DFT results

r2SCAN meta-GGA gives YbFe4Al8 (I4/mmm) (remark: metallic, and in good metals electrons carry most of the heat) a Pugh's ratio B/G of 1.33, a longitudinal elastic wave velocity (vl) of 6.49 km/s, a transverse wave speed cT of 3.98 km/s, an average elastic wave velocity vm of 4.39 km/s, a Debye temperature θD of 535 K and a theoretical minimum κL of 1.3 W/m·K. r2SCAN meta-GGA predicts that Pd4Mg4Y3 (Immm) (remark: metallic, and in good metals electrons carry most of the heat) has a Pugh's ratio B/G of 3.86, a longitudinal elastic wave velocity (vl) of 4.23 km/s, a transverse wave speed cT of 1.85 km/s, an average elastic wave velocity vm of 2.09 km/s, a Debye temperature θD of 226 K and a theoretical minimum κL of 0.58 W/m·K. r2SCAN meta-GGA gives Pd2PtGa (P4/mbm) (remark: metallic, and in good metals electrons carry most of the heat) a Pugh's ratio B/G of 3.27, a longitudinal elastic wave velocity (vl) of 4.48 km/s, a transverse wave speed cT of 2.09 km/s, an average elastic wave velocity vm of 2.35 km/s, a Debye temperature θD of 285 K and a theoretical minimum κL of 0.80 W/m·K. r²SCAN+rVV10 predicts that Cu2As2Se5 (C2/m) (remark: metallic, and in good metals electrons carry most of the heat) has a Pugh's ratio B/G of 2.01, a longitudinal elastic wave velocity (vl) of 3.16 km/s, a transverse wave speed cT of 1.73 km/s, an average elastic wave velocity vm of 1.92 km/s, a Debye temperature θD of 201 K and a theoretical minimum κL of 0.45 W/m·K. r2SCAN meta-GGA gives BiPd6Sr2 (C2/m) (remark: metallic, and in good metals electrons carry most of the heat) a Pugh's ratio B/G of 3.83, a longitudinal elastic wave velocity (vl) of 3.66 km/s, a transverse wave speed cT of 1.61 km/s, an average elastic wave velocity vm of 1.82 km/s, a Debye temperature θD of 197 K and a theoretical minimum κL of 0.51 W/m·K. r2SCAN meta-GGA gives LaSeO4F (C2/m) a Pugh's ratio B/G of 3.40, a longitudinal elastic wave velocity (vl) of 4.31 km/s, a transverse wave speed cT of 1.98 km/s, an average elastic wave velocity vm of 2.23 km/s, a Debye temperature θD of 258 K and a theoretical minimum κL of 0.69 W/m·K. r2SCAN meta-GGA predicts that Ga2Rh4MnMg (P4/mmm) (remark: metallic, and in good metals electrons carry most of the heat) has a Pugh's ratio B/G of 2.01, a longitudinal elastic wave velocity (vl) of 5.70 km/s, a transverse wave speed cT of 3.12 km/s, an average elastic wave velocity vm of 3.48 km/s, a Debye temperature θD of 432 K and a theoretical minimum κL of 1.2 W/m·K. r2SCAN meta-GGA predicts that ReNa3O5 (P3121) has a Pugh's ratio B/G of 2.13, a longitudinal elastic wave velocity (vl) of 4.17 km/s, a transverse wave speed cT of 2.24 km/s, an average elastic wave velocity vm of 2.50 km/s, a Debye temperature θD of 316 K and a theoretical minimum κL of 0.86 W/m·K. r2SCAN meta-GGA predicts that MnCo2Ni5 (Fmm2) (remark: metallic, and in good metals electrons carry most of the heat) has a Pugh's ratio B/G of 2.40, a longitudinal elastic wave velocity (vl) of 5.93 km/s, a transverse wave speed cT of 3.07 km/s, an average elastic wave velocity vm of 3.43 km/s, a Debye temperature θD of 460 K and a theoretical minimum κL of 1.4 W/m·K. r²SCAN+rVV10 predicts that C13H13NO2 (P21) has a Pugh's ratio B/G of 2.60, a longitudinal elastic wave velocity (vl) of 3.77 km/s, a transverse wave speed cT of 1.90 km/s, an average elastic wave velocity vm of 2.13 km/s, a Debye temperature θD of 304 K and a theoretical minimum κL of 0.97 W/m·K. r²SCAN+rVV10 predicts that C22H22CoN4O6 (P-1) has a Pugh's ratio B/G of 2.58, a longitudinal elastic wave velocity (vl) of 3.96 km/s, a transverse wave speed cT of 2.00 km/s, an average elastic wave velocity vm of 2.24 km/s, a Debye temperature θD of 312 K and a theoretical minimum κL of 0.97 W/m·K. r2SCAN meta-GGA gives Zn2NiSr2 (C2/m) (remark: metallic, and in good metals electrons carry most of the heat) a Pugh's ratio B/G of 2.52, a longitudinal elastic wave velocity (vl) of 3.33 km/s, a transverse wave speed cT of 1.70 km/s, an average elastic wave velocity vm of 1.90 km/s, a Debye temperature θD of 192 K and a theoretical minimum κL of 0.43 W/m·K. r²SCAN+U+rVV10 gives MnS2O8 (C2/m) a Pugh's ratio B/G of 1.80, a longitudinal elastic wave velocity (vl) of 3.74 km/s, a transverse wave speed cT of 2.11 km/s, an average elastic wave velocity vm of 2.35 km/s, a Debye temperature θD of 303 K and a theoretical minimum κL of 0.83 W/m·K. r2SCAN meta-GGA predicts that ordered ScIn0.8Ga0.2 (P4/mmm) (remark: metallic, and in good metals electrons carry most of the heat) has a Pugh's ratio B/G of 1.78, a longitudinal elastic wave velocity (vl) of 4.72 km/s, a transverse wave speed cT of 2.67 km/s, an average elastic wave velocity vm of 2.97 km/s, a Debye temperature θD of 318 K and a theoretical minimum κL of 0.72 W/m·K. r2SCAN meta-GGA predicts that Sc4SnGeN2 (P-6m2) (remark: metallic, and in good metals electrons carry most of the heat) has a Pugh's ratio B/G of 1.47, a longitudinal elastic wave velocity (vl) of 6.78 km/s, a transverse wave speed cT of 4.05 km/s, an average elastic wave velocity vm of 4.48 km/s, a Debye temperature θD of 528 K and a theoretical minimum κL of 1.3 W/m·K. r2SCAN meta-GGA gives Fe2Al3 (I4/mmm) (remark: metallic, and in good metals electrons carry most of the heat) a Pugh's ratio B/G of 1.23, a longitudinal elastic wave velocity (vl) of 7.08 km/s, a transverse wave speed cT of 4.42 km/s, an average elastic wave velocity vm of 4.87 km/s, a Debye temperature θD of 626 K and a theoretical minimum κL of 1.7 W/m·K. r2SCAN meta-GGA gives Y3IrIn3Si2 (P-62m) (remark: metallic, and in good metals electrons carry most of the heat) a Pugh's ratio B/G of 1.49, a longitudinal elastic wave velocity (vl) of 4.96 km/s, a transverse wave speed cT of 2.95 km/s, an average elastic wave velocity vm of 3.27 km/s, a Debye temperature θD of 350 K and a theoretical minimum κL of 0.78 W/m·K. r2SCAN meta-GGA gives Ga3RhCa4 (Pmm2) (remark: metallic, and in good metals electrons carry most of the heat) a Pugh's ratio B/G of 2.01, a longitudinal elastic wave velocity (vl) of 4.21 km/s, a transverse wave speed cT of 2.30 km/s, an average elastic wave velocity vm of 2.57 km/s, a Debye temperature θD of 261 K and a theoretical minimum κL of 0.57 W/m·K. r²SCAN+rVV10 gives C12H8Hg2I4N6 (P-1) a Pugh's ratio B/G of 2.05, a longitudinal elastic wave velocity (vl) of 2.22 km/s, a transverse wave speed cT of 1.21 km/s, an average elastic wave velocity vm of 1.35 km/s, a Debye temperature θD of 162 K and a theoretical minimum κL of 0.42 W/m·K. r²SCAN+U gives VCaBaF6 (P-31c) a Pugh's ratio B/G of 3.21, a longitudinal elastic wave velocity (vl) of 4.73 km/s, a transverse wave speed cT of 2.22 km/s, an average elastic wave velocity vm of 2.50 km/s, a Debye temperature θD of 287 K and a theoretical minimum κL of 0.76 W/m·K. r2SCAN meta-GGA gives Al8Au5Y2Si2 (Cmmm) (remark: metallic, and in good metals electrons carry most of the heat) a Pugh's ratio B/G of 2.48, a longitudinal elastic wave velocity (vl) of 4.85 km/s, a transverse wave speed cT of 2.49 km/s, an average elastic wave velocity vm of 2.79 km/s, a Debye temperature θD of 312 K and a theoretical minimum κL of 0.78 W/m·K. r2SCAN meta-GGA gives Ca3K2Si3O10 (P-1) a Pugh's ratio B/G of 1.39, a longitudinal elastic wave velocity (vl) of 6.29 km/s, a transverse wave speed cT of 3.82 km/s, an average elastic wave velocity vm of 4.22 km/s, a Debye temperature θD of 526 K and a theoretical minimum κL of 1.4 W/m·K. r2SCAN meta-GGA gives CuIrLa2 (P21/m) (remark: metallic, and in good metals electrons carry most of the heat) a Pugh's ratio B/G of 4.25, a longitudinal elastic wave velocity (vl) of 3.17 km/s, a transverse wave speed cT of 1.34 km/s, an average elastic wave velocity vm of 1.52 km/s, a Debye temperature θD of 155 K and a theoretical minimum κL of 0.39 W/m·K. r²SCAN+rVV10 gives SnCdCu2Te2Se2 (Fmm2) a Pugh's ratio B/G of 2.76, a longitudinal elastic wave velocity (vl) of 3.75 km/s, a transverse wave speed cT of 1.86 km/s, an average elastic wave velocity vm of 2.08 km/s, a Debye temperature θD of 207 K and a theoretical minimum κL of 0.46 W/m·K.